| Compound | Symmetry | Method | Result |
|---|---|---|---|
| ordered ZnTe0.125Se0.875 | F-43m | DFT (r2SCAN) | slope of Eg(T) at room temperature -0.39 meV/K; zero-point renormalisation (ZPR) of Eg -75 meV; band-gap renormalisation ΔEg at room temperature -157 meV; band gap shift ΔEg at room temperature relative to 0 K -82 meV; mean ε∞ 6.60 |
| ZrP2S6 | P42/m | DFT (r2SCAN) | dE_g/dT due to thermal expansion at room temperature -0.01 meV/K; lattice expansion contribution to the zero-point renormalization of the band gap -2 meV; thermal expansion contribution to the band gap renormalization at room temperature (including zero-point expansion) -3 meV |
| Ag2GaAlO4 | P-3m1 | DFT (r2SCAN) | electron-phonon contribution to the band gap temperature coefficient at room temperature (fixed lattice) -0.24 meV/K; constant-volume zero-point band-gap renormalisation -215 meV; fixed-lattice el-ph ΔEg(300 K) including ZPR -253 meV |
| CaSc2O4 (calcium scandate) | Pnma | DFT (r2SCAN) | dE_g/dT due to thermal expansion at room temperature 0.00 meV/K; lattice expansion contribution to the zero-point renormalization of the band gap 0.00 meV; thermal expansion contribution to the band gap renormalization at room temperature (including zero-point expansion) 0.00 meV |
| sulvanite-type Cu3NbTe4 | - | DFT (r2SCAN) | slope of Eg(T) at room temperature -0.17 meV/K; zero-point renormalisation (ZPR) of Eg -14 meV; band-gap renormalisation ΔEg at room temperature -53 meV; band gap shift ΔEg at room temperature relative to 0 K -39 meV; mean ε∞ 9.40 |